DFT results

When electrons in 1T-ZrTe2 [P-3m1] is calculated with HSE06+SOC, the thermoelectric power at 600 K and a carrier density of 1e+18 cm⁻³ is -29 μV K⁻¹, the thermoelectric power at 600 K and a carrier density of 1e+19 cm⁻³ is -29 μV K⁻¹, the thermoelectric power at 600 K and a carrier density of 1e+20 cm⁻³ is -33 μV K⁻¹ and the thermoelectric power at 600 K and a carrier density of 1e+21 cm⁻³ is -46 μV K⁻¹. When holes in orthorhombic In3GaO6 [Cmc2_1] is calculated with r2SCAN+SOC (remark: The undoped crystal's own electrons and holes change the coefficient by 10 μV/K or more up to 10¹⁸ per cm³ at 900 K, and the second set's often at heavier doping and lower temperature too. Those values hang on the gap, and on giving electrons and holes the same relaxation time. r2SCAN usually makes a gap too narrow. HSE06 gives these bands a gap of 2.24 eV), the thermoelectric power at 600 K and a carrier density of 1e+18 cm⁻³ is 736 μV K⁻¹, the thermoelectric power at 600 K and a carrier density of 1e+19 cm⁻³ is 538 μV K⁻¹, the thermoelectric power at 600 K and a carrier density of 1e+20 cm⁻³ is 339 μV K⁻¹ and the thermoelectric power at 600 K and a carrier density of 1e+21 cm⁻³ is 136 μV K⁻¹. We ran r2SCAN+SOC on holes in tetragonal ZnInGaSe4 [I-4] and found that its thermoelectric power at 600 K and a carrier density of 1e+18 cm⁻³ is 629 μV K⁻¹, its thermoelectric power at 600 K and a carrier density of 1e+19 cm⁻³ is 432 μV K⁻¹, its thermoelectric power at 600 K and a carrier density of 1e+20 cm⁻³ is 245 μV K⁻¹ and its thermoelectric power at 600 K and a carrier density of 1e+21 cm⁻³ is 104 μV K⁻¹. When holes in BN [Fmm2] is calculated with HSE06+SOC, the thermoelectric power at 600 K and a carrier density of 1e+18 cm⁻³ is 649 μV K⁻¹, the thermoelectric power at 600 K and a carrier density of 1e+19 cm⁻³ is 451 μV K⁻¹, the thermoelectric power at 600 K and a carrier density of 1e+20 cm⁻³ is 258 μV K⁻¹ and the thermoelectric power at 600 K and a carrier density of 1e+21 cm⁻³ is 105 μV K⁻¹. We ran r2SCAN+SOC on holes in orthorhombic NaCdSb [Pnma] (remark: The undoped crystal's own electrons and holes change the coefficient by 10 μV/K or more up to 10¹⁸ per cm³ at 300 K, up to 10¹⁹ at 600 K and up to 10²⁰ at 900 K, and the second set's often at heavier doping and lower temperature too. Those values, of which some even have their sign reversed, hang on the gap, and on giving electrons and holes the same relaxation time. r2SCAN usually makes a gap too narrow. HSE06 gives these bands a gap of 0.43 eV) and found that its thermoelectric power at 600 K and a carrier density of 1e+18 cm⁻³ is -128 μV K⁻¹, its thermoelectric power at 600 K and a carrier density of 1e+19 cm⁻³ is 234 μV K⁻¹, its thermoelectric power at 600 K and a carrier density of 1e+20 cm⁻³ is 166 μV K⁻¹ and its thermoelectric power at 600 K and a carrier density of 1e+21 cm⁻³ is 51 μV K⁻¹. We ran r2SCAN+SOC on n-type conduction in ferrielectric copper indium phosphorus sulfide and found that its thermoelectric power at 600 K and a carrier density of 1e+18 cm⁻³ is -468 μV K⁻¹, its thermoelectric power at 600 K and a carrier density of 1e+19 cm⁻³ is -274 μV K⁻¹, its thermoelectric power at 600 K and a carrier density of 1e+20 cm⁻³ is -113 μV K⁻¹ and its thermoelectric power at 600 K and a carrier density of 1e+21 cm⁻³ is -57 μV K⁻¹. When holes in monoclinic Tl2Hg2PdCl8 [C2/m] is calculated with HSE06+SOC, the thermoelectric power at 600 K and a carrier density of 1e+18 cm⁻³ is 669 μV K⁻¹, the thermoelectric power at 600 K and a carrier density of 1e+19 cm⁻³ is 471 μV K⁻¹, the thermoelectric power at 600 K and a carrier density of 1e+20 cm⁻³ is 272 μV K⁻¹ and the thermoelectric power at 600 K and a carrier density of 1e+21 cm⁻³ is 81 μV K⁻¹. We ran HSE on holes in rhombohedral Pb2TmSbO6 [R-3] and found that its thermoelectric power at 600 K and a carrier density of 1e+18 cm⁻³ is 710 μV K⁻¹, its thermoelectric power at 600 K and a carrier density of 1e+19 cm⁻³ is 512 μV K⁻¹, its thermoelectric power at 600 K and a carrier density of 1e+20 cm⁻³ is 316 μV K⁻¹ and its thermoelectric power at 600 K and a carrier density of 1e+21 cm⁻³ is 139 μV K⁻¹. We ran r2SCAN+SOC on holes in Ba2ZnBiAs [P21/m] (remark: The undoped crystal's own electrons and holes change the coefficient by 10 μV/K or more up to 10¹⁸ per cm³ at 600 K and up to 10¹⁹ at 900 K, and the second set's often at heavier doping and lower temperature too. Those values hang on the gap, and on giving electrons and holes the same relaxation time. r2SCAN usually makes a gap too narrow. HSE06 gives these bands a gap of 0.57 eV) and found that its thermoelectric power at 600 K and a carrier density of 1e+18 cm⁻³ is 250 μV K⁻¹, its thermoelectric power at 600 K and a carrier density of 1e+19 cm⁻³ is 241 μV K⁻¹ and its thermoelectric power at 600 K and a carrier density of 1e+20 cm⁻³ is 102 μV K⁻¹. We ran r2SCAN+SOC on holes in SrCa2BN3 [P4/mmm] (remark: The undoped crystal's own electrons and holes change the coefficient by 10 μV/K or more up to 10¹⁹ per cm³ at 600 K and up to 10¹⁹ at 900 K, and the second set's often at heavier doping and lower temperature too. Those values, of which some even have their sign reversed, hang on the gap, and on giving electrons and holes the same relaxation time. r2SCAN usually makes a gap too narrow. HSE06 gives these bands a gap of 0.87 eV) and found that its thermoelectric power at 600 K and a carrier density of 1e+18 cm⁻³ is 223 μV K⁻¹, its thermoelectric power at 600 K and a carrier density of 1e+19 cm⁻³ is 438 μV K⁻¹, its thermoelectric power at 600 K and a carrier density of 1e+20 cm⁻³ is 254 μV K⁻¹ and its thermoelectric power at 600 K and a carrier density of 1e+21 cm⁻³ is 80 μV K⁻¹. We ran HSE on holes in rhombohedral KPrTe2 [R-3m] and found that its thermoelectric power at 600 K and a carrier density of 1e+18 cm⁻³ is 594 μV K⁻¹, its thermoelectric power at 600 K and a carrier density of 1e+19 cm⁻³ is 397 μV K⁻¹, its thermoelectric power at 600 K and a carrier density of 1e+20 cm⁻³ is 209 μV K⁻¹ and its thermoelectric power at 600 K and a carrier density of 1e+21 cm⁻³ is 75 μV K⁻¹. We ran HSE06+SOC on holes in NbSeCl3 [P2/c] and found that its thermoelectric power at 600 K and a carrier density of 1e+18 cm⁻³ is 668 μV K⁻¹, its thermoelectric power at 600 K and a carrier density of 1e+19 cm⁻³ is 470 μV K⁻¹, its thermoelectric power at 600 K and a carrier density of 1e+20 cm⁻³ is 275 μV K⁻¹ and its thermoelectric power at 600 K and a carrier density of 1e+21 cm⁻³ is 99 μV K⁻¹. When n-type conduction in monoclinic Cu2ZrSe2S [C2/m] is calculated with HSE06+SOC, the thermoelectric power at 600 K and a carrier density of 1e+18 cm⁻³ is -596 μV K⁻¹, the thermoelectric power at 600 K and a carrier density of 1e+19 cm⁻³ is -398 μV K⁻¹, the thermoelectric power at 600 K and a carrier density of 1e+20 cm⁻³ is -210 μV K⁻¹ and the thermoelectric power at 600 K and a carrier density of 1e+21 cm⁻³ is -43 μV K⁻¹. We ran r2SCAN+SOC on holes in rhombohedral TlSmS2 [R-3m] and found that its thermoelectric power at 600 K and a carrier density of 1e+18 cm⁻³ is 461 μV K⁻¹, its thermoelectric power at 600 K and a carrier density of 1e+19 cm⁻³ is 267 μV K⁻¹ and its thermoelectric power at 600 K and a carrier density of 1e+20 cm⁻³ is 106 μV K⁻¹. When holes in cubic Y3Cu3Sb4 [I-43d] is calculated with HSE06+SOC, the thermoelectric power at 600 K and a carrier density of 1e+18 cm⁻³ is 302 μV K⁻¹, the thermoelectric power at 600 K and a carrier density of 1e+19 cm⁻³ is 424 μV K⁻¹, the thermoelectric power at 600 K and a carrier density of 1e+20 cm⁻³ is 238 μV K⁻¹ and the thermoelectric power at 600 K and a carrier density of 1e+21 cm⁻³ is 85 μV K⁻¹. We ran r2SCAN+SOC on n-type conduction in cubic Ag3TaS4 [P-43m] and found that its thermoelectric power at 600 K and a carrier density of 1e+18 cm⁻³ is -660 μV K⁻¹, its thermoelectric power at 600 K and a carrier density of 1e+19 cm⁻³ is -463 μV K⁻¹, its thermoelectric power at 600 K and a carrier density of 1e+20 cm⁻³ is -278 μV K⁻¹ and its thermoelectric power at 600 K and a carrier density of 1e+21 cm⁻³ is -112 μV K⁻¹. When holes in monoclinic CsTh2(PO4)3 [C2/c] is calculated with HSE06+SOC, the thermoelectric power at 600 K and a carrier density of 1e+18 cm⁻³ is 739 μV K⁻¹, the thermoelectric power at 600 K and a carrier density of 1e+19 cm⁻³ is 541 μV K⁻¹, the thermoelectric power at 600 K and a carrier density of 1e+20 cm⁻³ is 343 μV K⁻¹ and the thermoelectric power at 600 K and a carrier density of 1e+21 cm⁻³ is 151 μV K⁻¹. We ran HSE06+SOC on holes in triclinic Cs2Mg(H2P2O7)2·2H2O [P-1] (remark: The holes are so heavy that they may hop rather than move in bands, which the calculation assumes) and found that its thermoelectric power at 600 K and a carrier density of 1e+18 cm⁻³ is 814 μV K⁻¹, its thermoelectric power at 600 K and a carrier density of 1e+19 cm⁻³ is 616 μV K⁻¹, its thermoelectric power at 600 K and a carrier density of 1e+20 cm⁻³ is 417 μV K⁻¹ and its thermoelectric power at 600 K and a carrier density of 1e+21 cm⁻³ is 216 μV K⁻¹. When n-type conduction in hexagonal SrIn2 [P6_3/mmc] is calculated with r2SCAN+SOC (remark: The undoped crystal's own electrons and holes change the coefficient by 10 μV/K or more up to 10²⁰ per cm³ at 300 K, up to 10²¹ at 600 K and up to 10²¹ at 900 K, and the second set's often at heavier doping and lower temperature too. Those values hang on the overlap, and on giving electrons and holes the same relaxation time. r2SCAN can close a real gap. HSE06 gives these bands no gap), the thermoelectric power at 600 K and a carrier density of 1e+18 cm⁻³ is -45 μV K⁻¹, the thermoelectric power at 600 K and a carrier density of 1e+19 cm⁻³ is -45 μV K⁻¹, the thermoelectric power at 600 K and a carrier density of 1e+20 cm⁻³ is -52 μV K⁻¹ and the thermoelectric power at 600 K and a carrier density of 1e+21 cm⁻³ is -60 μV K⁻¹. When n-type conduction in tellurite (tellurium(IV) oxide) is calculated with r2SCAN+SOC, the thermoelectric power at 600 K and a carrier density of 1e+18 cm⁻³ is -512 μV K⁻¹, the thermoelectric power at 600 K and a carrier density of 1e+19 cm⁻³ is -315 μV K⁻¹ and the thermoelectric power at 600 K and a carrier density of 1e+20 cm⁻³ is -135 μV K⁻¹. We ran r2SCAN+SOC on holes in cubic Ba2CaSeO6 [Fm-3m] and found that its thermoelectric power at 600 K and a carrier density of 1e+18 cm⁻³ is 832 μV K⁻¹, its thermoelectric power at 600 K and a carrier density of 1e+19 cm⁻³ is 634 μV K⁻¹, its thermoelectric power at 600 K and a carrier density of 1e+20 cm⁻³ is 435 μV K⁻¹ and its thermoelectric power at 600 K and a carrier density of 1e+21 cm⁻³ is 238 μV K⁻¹. When n-type conduction in orthorhombic Rb2As3 [Fmmm] is calculated with r2SCAN+SOC (remark: The undoped crystal's own electrons and holes change the coefficient by 10 μV/K or more up to 10¹⁸ per cm³ at 600 K and up to 10¹⁹ at 900 K, and the second set's often at heavier doping and lower temperature too. Those values, of which some even have their sign reversed, hang on the gap, and on giving electrons and holes the same relaxation time. r2SCAN usually makes a gap too narrow. HSE06 gives these bands a gap of 0.93 eV), the thermoelectric power at 600 K and a carrier density of 1e+18 cm⁻³ is -596 μV K⁻¹, the thermoelectric power at 600 K and a carrier density of 1e+19 cm⁻³ is -459 μV K⁻¹, the thermoelectric power at 600 K and a carrier density of 1e+20 cm⁻³ is -272 μV K⁻¹ and the thermoelectric power at 600 K and a carrier density of 1e+21 cm⁻³ is -126 μV K⁻¹. We ran HSE06+SOC on n-type conduction in PbFCl-type lanthanum sulfofluoride and found that its thermoelectric power at 600 K and a carrier density of 1e+18 cm⁻³ is -485 μV K⁻¹, its thermoelectric power at 600 K and a carrier density of 1e+19 cm⁻³ is -290 μV K⁻¹ and its thermoelectric power at 600 K and a carrier density of 1e+20 cm⁻³ is -117 μV K⁻¹. When n-type conduction in monoclinic C3H11AlOSi [C2/c] is calculated with HSE06+SOC, the thermoelectric power at 600 K and a carrier density of 1e+18 cm⁻³ is -600 μV K⁻¹, the thermoelectric power at 600 K and a carrier density of 1e+19 cm⁻³ is -402 μV K⁻¹, the thermoelectric power at 600 K and a carrier density of 1e+20 cm⁻³ is -212 μV K⁻¹ and the thermoelectric power at 600 K and a carrier density of 1e+21 cm⁻³ is -48 μV K⁻¹. We ran r2SCAN+SOC on electrons in chalcopyrite CuGaSe2 [I-42d] (remark: The undoped crystal's own electrons and holes change the coefficient by 10 μV/K or more up to 10¹⁸ per cm³ at 900 K, and the second set's often at heavier doping and lower temperature too. Those values hang on the gap, and on giving electrons and holes the same relaxation time. r2SCAN usually makes a gap too narrow. HSE06 gives these bands a gap of 1.30 eV) and found that its thermoelectric power at 600 K and a carrier density of 1e+18 cm⁻³ is -275 μV K⁻¹ and its thermoelectric power at 600 K and a carrier density of 1e+19 cm⁻³ is -116 μV K⁻¹. When n-type conduction in hexagonal NH4In(HPO3)2 [P6_3mc] is calculated with r2SCAN+SOC, the thermoelectric power at 600 K and a carrier density of 1e+18 cm⁻³ is -566 μV K⁻¹, the thermoelectric power at 600 K and a carrier density of 1e+19 cm⁻³ is -370 μV K⁻¹, the thermoelectric power at 600 K and a carrier density of 1e+20 cm⁻³ is -187 μV K⁻¹ and the thermoelectric power at 600 K and a carrier density of 1e+21 cm⁻³ is -51 μV K⁻¹. We ran HSE06+SOC on holes in Ba3In2P4 [C2/c] and found that its thermoelectric power at 600 K and a carrier density of 1e+18 cm⁻³ is 536 μV K⁻¹, its thermoelectric power at 600 K and a carrier density of 1e+19 cm⁻³ is 340 μV K⁻¹, its thermoelectric power at 600 K and a carrier density of 1e+20 cm⁻³ is 167 μV K⁻¹ and its thermoelectric power at 600 K and a carrier density of 1e+21 cm⁻³ is 70 μV K⁻¹. We ran HSE06+SOC on n-type conduction in tetragonal BaSr3Bi2O [I4mm] and found that its thermoelectric power at 600 K and a carrier density of 1e+18 cm⁻³ is -413 μV K⁻¹, its thermoelectric power at 600 K and a carrier density of 1e+19 cm⁻³ is -224 μV K⁻¹ and its thermoelectric power at 600 K and a carrier density of 1e+20 cm⁻³ is -86 μV K⁻¹. When n-type conduction in orthorhombic thallium(I) tetrachloroaluminate (TlAlCl4) [Pnma] is calculated with r2SCAN+SOC, the thermoelectric power at 600 K and a carrier density of 1e+18 cm⁻³ is -738 μV K⁻¹, the thermoelectric power at 600 K and a carrier density of 1e+19 cm⁻³ is -540 μV K⁻¹, the thermoelectric power at 600 K and a carrier density of 1e+20 cm⁻³ is -340 μV K⁻¹ and the thermoelectric power at 600 K and a carrier density of 1e+21 cm⁻³ is -134 μV K⁻¹. We ran HSE06+SOC on n-type conduction in monoclinic LiTa3O8 [C2/c] and found that its thermoelectric power at 600 K and a carrier density of 1e+18 cm⁻³ is -678 μV K⁻¹, its thermoelectric power at 600 K and a carrier density of 1e+19 cm⁻³ is -480 μV K⁻¹, its thermoelectric power at 600 K and a carrier density of 1e+20 cm⁻³ is -284 μV K⁻¹ and its thermoelectric power at 600 K and a carrier density of 1e+21 cm⁻³ is -105 μV K⁻¹. We ran HSE06+SOC on holes in SrAgTeF [P4/nmm] and found that its thermoelectric power at 600 K and a carrier density of 1e+18 cm⁻³ is 567 μV K⁻¹, its thermoelectric power at 600 K and a carrier density of 1e+19 cm⁻³ is 370 μV K⁻¹, its thermoelectric power at 600 K and a carrier density of 1e+20 cm⁻³ is 184 μV K⁻¹ and its thermoelectric power at 600 K and a carrier density of 1e+21 cm⁻³ is 81 μV K⁻¹. We ran r2SCAN+SOC on holes in tetragonal Be2SnSiAs4 [I-4] (remark: The undoped crystal's own electrons and holes change the coefficient by 10 μV/K or more up to 10¹⁸ per cm³ at 900 K, and the second set's often at heavier doping and lower temperature too. Those values hang on the gap, and on giving electrons and holes the same relaxation time. r2SCAN usually makes a gap too narrow. HSE06 gives these bands a gap of 1.20 eV) and found that its thermoelectric power at 600 K and a carrier density of 1e+18 cm⁻³ is 525 μV K⁻¹, its thermoelectric power at 600 K and a carrier density of 1e+19 cm⁻³ is 334 μV K⁻¹, its thermoelectric power at 600 K and a carrier density of 1e+20 cm⁻³ is 175 μV K⁻¹ and its thermoelectric power at 600 K and a carrier density of 1e+21 cm⁻³ is 71 μV K⁻¹.